Calculated properties

## tetragonal Mn₂CoAl₃ (P4/mmm, No. 123)
DFT (r2SCAN) results
imaginary part of the interband dielectric function at 0.5 eV: 97
imaginary part of the interband dielectric function at 0.75 eV: 56
imaginary part of the interband dielectric function at 1 eV: 30
imaginary part of the interband dielectric function at 1.25 eV: 26
imaginary part of the interband dielectric function at 1.5 eV: 22
imaginary part of the interband dielectric function at 2 eV: 17

## tetragonal HfTa₂Fe₃ (P4/mmm, No. 123)
DFT (r2SCAN) results
imaginary part of the interband dielectric function at 3 eV: 22
imaginary part of the interband dielectric function at 5 eV: 13

## rhombohedral Fe₄Rh (R-3m, No. 166)
DFT (r2SCAN) results
imaginary part of the interband dielectric function at 0.5 eV: 45
imaginary part of the interband dielectric function at 0.75 eV: 38
imaginary part of the interband dielectric function at 1 eV: 35
imaginary part of the interband dielectric function at 1.25 eV: 28
imaginary part of the interband dielectric function at 1.5 eV: 27
imaginary part of the interband dielectric function at 2 eV: 21

## Nb4SnC2N (P-6m2)
DFT (r2SCAN) results
imaginary part of the interband dielectric function at 3 eV: 15
imaginary part of the interband dielectric function at 5 eV: 11

## orthorhombic AuIn (Pnma, No. 62)
DFT (r2SCAN) results
imaginary part of the interband dielectric function at 0.5 eV: 103
imaginary part of the interband dielectric function at 0.75 eV: 78
imaginary part of the interband dielectric function at 1 eV: 52
imaginary part of the interband dielectric function at 1.25 eV: 42
imaginary part of the interband dielectric function at 1.5 eV: 36
imaginary part of the interband dielectric function at 2 eV: 20

## tetragonal ScGa₆Al (P4/mmm, No. 123)
DFT (r2SCAN) results
imaginary part of the interband dielectric function at 0.5 eV: 156
imaginary part of the interband dielectric function at 0.75 eV: 128
imaginary part of the interband dielectric function at 1 eV: 105
imaginary part of the interband dielectric function at 1.25 eV: 78
imaginary part of the interband dielectric function at 1.5 eV: 63
imaginary part of the interband dielectric function at 2 eV: 34

## orthorhombic Ti₅Nb₅P₆ (Amm2, No. 38)
DFT (r2SCAN) results
imaginary part of the interband dielectric function at 0.5 eV: 83
imaginary part of the interband dielectric function at 0.75 eV: 57
imaginary part of the interband dielectric function at 1 eV: 50
imaginary part of the interband dielectric function at 1.25 eV: 41
imaginary part of the interband dielectric function at 1.5 eV: 32
imaginary part of the interband dielectric function at 2 eV: 25

## rhombohedral Sr₃LaMg₈ (R3m, No. 160)
DFT (r2SCAN) results
imaginary part of the interband dielectric function at 3 eV: 7.7
imaginary part of the interband dielectric function at 5 eV: 2.6

## WCrB (Pnma)
DFT (r2SCAN) results
imaginary part of the interband dielectric function at 0.5 eV: 129
imaginary part of the interband dielectric function at 0.75 eV: 66
imaginary part of the interband dielectric function at 1 eV: 42
imaginary part of the interband dielectric function at 1.25 eV: 32
imaginary part of the interband dielectric function at 1.5 eV: 25
imaginary part of the interband dielectric function at 2 eV: 21

## Mg14ZnIn (P4/mmm)
DFT (r2SCAN) results
imaginary part of the interband dielectric function at 0.5 eV: 118
imaginary part of the interband dielectric function at 0.75 eV: 84
imaginary part of the interband dielectric function at 1 eV: 52
imaginary part of the interband dielectric function at 1.25 eV: 38
imaginary part of the interband dielectric function at 1.5 eV: 21
imaginary part of the interband dielectric function at 2 eV: 9.1

## MgRh3B (P63/mmc)
DFT (r2SCAN) results
imaginary part of the interband dielectric function at 3 eV: 11
imaginary part of the interband dielectric function at 5 eV: 6.0

## tetragonal AgAu₇Ga₂ (I4/mmm, No. 139)
DFT (r2SCAN) results
imaginary part of the interband dielectric function at 0.5 eV: 86
imaginary part of the interband dielectric function at 0.75 eV: 54
imaginary part of the interband dielectric function at 1 eV: 41
imaginary part of the interband dielectric function at 1.25 eV: 21
imaginary part of the interband dielectric function at 1.5 eV: 11
imaginary part of the interband dielectric function at 2 eV: 4.4

## LaBeGe2 (Cmcm)
DFT (r2SCAN) results
imaginary part of the interband dielectric function at 0.5 eV: 59
imaginary part of the interband dielectric function at 0.75 eV: 44
imaginary part of the interband dielectric function at 1 eV: 31
imaginary part of the interband dielectric function at 1.25 eV: 21
imaginary part of the interband dielectric function at 1.5 eV: 18
imaginary part of the interband dielectric function at 2 eV: 20

## LaMn2Al2C (P4/mmm)
DFT (r2SCAN) results
imaginary part of the interband dielectric function at 0.5 eV: 66
imaginary part of the interband dielectric function at 0.75 eV: 29
imaginary part of the interband dielectric function at 1 eV: 32
imaginary part of the interband dielectric function at 1.25 eV: 26
imaginary part of the interband dielectric function at 1.5 eV: 25
imaginary part of the interband dielectric function at 2 eV: 17

## orthorhombic Y₅Ge₄ (Cmce, No. 64)
DFT (r2SCAN) results
imaginary part of the interband dielectric function at 3 eV: 11
imaginary part of the interband dielectric function at 5 eV: 9.9

## tetragonal CaCoNiB₂ (I-4m2, No. 119)
DFT (r2SCAN) results
imaginary part of the interband dielectric function at 0.5 eV: 31
imaginary part of the interband dielectric function at 0.75 eV: 20
imaginary part of the interband dielectric function at 1 eV: 15
imaginary part of the interband dielectric function at 1.25 eV: 16
imaginary part of the interband dielectric function at 1.5 eV: 22
imaginary part of the interband dielectric function at 2 eV: 14

## cubic ZnSc₅S₈ (F-43m, No. 216)
DFT (r2SCAN) results
imaginary part of the interband dielectric function at 3 eV: 2.1
imaginary part of the interband dielectric function at 5 eV: 6.3

## quadruple perovskite CeCu₃Mn₄O₁₂
r2SCAN+U results
imaginary part of the interband dielectric function at 0.5 eV: 11
imaginary part of the interband dielectric function at 0.75 eV: 5.9
imaginary part of the interband dielectric function at 1 eV: 5.9
imaginary part of the interband dielectric function at 1.25 eV: 3.7
imaginary part of the interband dielectric function at 1.5 eV: 4.9
imaginary part of the interband dielectric function at 2 eV: 4.4

## tetragonal VNi₆Al (P4/mmm, No. 123)
DFT (r2SCAN) results
imaginary part of the interband dielectric function at 0.5 eV: 30
imaginary part of the interband dielectric function at 0.75 eV: 70
imaginary part of the interband dielectric function at 1 eV: 61
imaginary part of the interband dielectric function at 1.25 eV: 59
imaginary part of the interband dielectric function at 1.5 eV: 64
imaginary part of the interband dielectric function at 2 eV: 36

## MoRu5 (Cm)
DFT (r2SCAN) results
imaginary part of the interband dielectric function at 0.5 eV: 141
imaginary part of the interband dielectric function at 0.75 eV: 65
imaginary part of the interband dielectric function at 1 eV: 51
imaginary part of the interband dielectric function at 1.25 eV: 43
imaginary part of the interband dielectric function at 1.5 eV: 44
imaginary part of the interband dielectric function at 2 eV: 49

## Ca3Mg7Ir4 (C2/m)
DFT (r2SCAN) results
imaginary part of the interband dielectric function at 0.5 eV: 78
imaginary part of the interband dielectric function at 0.75 eV: 51
imaginary part of the interband dielectric function at 1 eV: 34
imaginary part of the interband dielectric function at 1.25 eV: 31
imaginary part of the interband dielectric function at 1.5 eV: 24
imaginary part of the interband dielectric function at 2 eV: 19

## tetragonal Ti₂In₅ (P4/mbm, No. 127)
DFT (r2SCAN) results
imaginary part of the interband dielectric function at 3 eV: 18
imaginary part of the interband dielectric function at 5 eV: 8.1

## Mg6Pd5Au (Cmmm)
DFT (r2SCAN) results
imaginary part of the interband dielectric function at 0.5 eV: 64
imaginary part of the interband dielectric function at 0.75 eV: 18
imaginary part of the interband dielectric function at 1 eV: 8.2
imaginary part of the interband dielectric function at 1.25 eV: 5.1
imaginary part of the interband dielectric function at 1.5 eV: 4.0
imaginary part of the interband dielectric function at 2 eV: 5.7

## hexagonal SrRh₆SiP₃ (P-6m2, No. 187)
DFT (r2SCAN) results
imaginary part of the interband dielectric function at 0.5 eV: 53
imaginary part of the interband dielectric function at 0.75 eV: 30
imaginary part of the interband dielectric function at 1 eV: 25
imaginary part of the interband dielectric function at 1.25 eV: 18
imaginary part of the interband dielectric function at 1.5 eV: 22
imaginary part of the interband dielectric function at 2 eV: 21